| Formula | Symmetry | Functional | Result |
|---|---|---|---|
| rhombohedral MnHf(SO4)3 | R3c | r2SCAN+U | u_rms,∥c(Mn, 298 K) 0.098 Å; Mn RMS displacement ⊥ c at 298 K 0.103 Å; u_rms,∥c(Hf, 298 K) 0.072 Å; Hf RMS displacement ⊥ c at 298 K 0.079 Å; u_rms,∥c(S, 298 K) 0.090 Å; S RMS displacement ⊥ c at 298 K 0.097 Å |
| tetragonal SrNiSi3 | I4mm | r²SCAN | total e–ph coupling constant 0.44; relative contribution of the three lowest phonon branches to λ 22 %; SC transition temperature (Tc) 0.83 K; T_c (anisotropic) 1.0 K; McMillan superconducting critical temperature 0.97 K; Allen–Dynes T_c 0.98 K |